First-principles data

- Mg2HgGe in Fm-3m: DFT (r2SCAN) theoretical band gap with spin-orbit coupling 0.00 eV
- UNH in R-3m: DFT (r2SCAN) theoretical band gap with spin-orbit coupling 0.00 eV
- Au2InBi in R-3m: DFT (r2SCAN) theoretical band gap with spin-orbit coupling 0.00 eV
- B0.923In0.077P in F-43m, chemically disordered alloy: hybrid DFT (HSE06) theoretical band gap with spin-orbit coupling 1.78 eV, theoretical gap bowing 2.93 eV
- AuSe in C2/c: hybrid DFT (HSE06) theoretical band gap with spin-orbit coupling 0.00 eV [lab value: AuSe (β, C2/m): band gap = 0.7 eV (bulk)]
- In4GaSn in P4/mmm: DFT (r2SCAN) theoretical band gap with spin-orbit coupling 0.00 eV
- CrRhPt2 in I-4m2: DFT (r2SCAN) theoretical band gap with spin-orbit coupling 0.00 eV
- Ti3Nb3Ir2 in R32: DFT (r2SCAN) theoretical band gap with spin-orbit coupling 0.00 eV
- PtCu3 in I4/mmm: DFT (r2SCAN) theoretical band gap with spin-orbit coupling 0.00 eV [lab value: PtCu3 (disordered fcc (A1), Fm-3m): band gap = 0 eV (metallic, no gap)]
- Rb2Ta3S6 in Cmc21: hybrid DFT (HSE06) theoretical band gap with spin-orbit coupling 0.00 eV
- CdSe0.932O0.068 in P6_3mc, chemically disordered alloy: hybrid DFT (HSE06) theoretical band gap with spin-orbit coupling 1.23 eV
- K4SrU3O12 in Im-3m: hybrid DFT (HSE06) theoretical band gap with spin-orbit coupling 3.23 eV
- Sr2ZnBiSb in P21/m: hybrid DFT (HSE06) theoretical band gap with spin-orbit coupling 0.00 eV
- La6Ir2Pt in P-31m: DFT (r2SCAN) theoretical band gap with spin-orbit coupling 0.00 eV
- La2PdPt3Sb4 in P-4m2: hybrid DFT (HSE06) theoretical band gap with spin-orbit coupling 0.00 eV
- TaSiTe in P4/nmm: hybrid DFT (HSE06) theoretical band gap with spin-orbit coupling 0.00 eV
- Li2InSn in Pmmn: DFT (r2SCAN) theoretical band gap with spin-orbit coupling 0.00 eV
- Ca3Au9Si2 in Pnnm: DFT (r2SCAN) theoretical band gap with spin-orbit coupling 0.00 eV
- ordered Sr0.125Ca0.875Ge2O5 in Cm: r²SCANh theoretical band gap with spin-orbit coupling 4.71 eV, density 5.19 g/cm³, energy above competing phases 7 meV/atom
- RhPd2Pt6 in C2/m: DFT (r2SCAN) theoretical band gap with spin-orbit coupling 0.00 eV
- ScAu5 in C2/m: DFT (r2SCAN) theoretical band gap with spin-orbit coupling 0.00 eV
- Zn28PdO30 in Cm: hybrid DFT (HSE06) theoretical band gap with spin-orbit coupling 2.12 eV, density 5.70 g/cm³, energy above competing phases 36 meV/atom
- BiHf7O16 in P1: hybrid DFT (HSE06) theoretical band gap with spin-orbit coupling 1.38 eV
- Sc3GeTe2 in Fddd: hybrid DFT (HSE06) theoretical band gap with spin-orbit coupling 0.00 eV
- IrPt4 in I4/m: DFT (r2SCAN) theoretical band gap with spin-orbit coupling 0.00 eV
- Ba4TeSeI2 in P2/m: hybrid DFT (HSE06) theoretical band gap with spin-orbit coupling 0.00 eV
- (In0.75Al0.25)2O3 in R-3c, chemically disordered alloy: hybrid DFT (HSE06) theoretical band gap with spin-orbit coupling 3.21 eV
- BaCa3Ir in Pm-3m: DFT (r2SCAN) theoretical band gap with spin-orbit coupling 0.00 eV
- In2Se in C2/m: hybrid DFT (HSE06) theoretical band gap with spin-orbit coupling 0.00 eV
- Pd2RhSn in I-4m2: DFT (r2SCAN) theoretical band gap with spin-orbit coupling 0.00 eV
- Zr12Al3Sb in Pmmm: DFT (r2SCAN) theoretical band gap with spin-orbit coupling 0.00 eV
- ordered MoTe1.5Se0.5 in Pm: hybrid DFT (HSE06) theoretical band gap with spin-orbit coupling 0.00 eV